DFT results

Task: estimate the r²SCAN with HSE06's edges result for tetragonal HfRu<sub>2</sub>PdIn<sub>2</sub> in No. 123 (partner: GaN(10-10), face: (1 0 1)).
Answer: n-type Schottky barrier height on GaN(10−10) (r2SCAN with HSE06 band edges) 1.30 eV and p-type Schottky barrier height on GaN(10−10) (r2SCAN with HSE06 band edges) 1.90 eV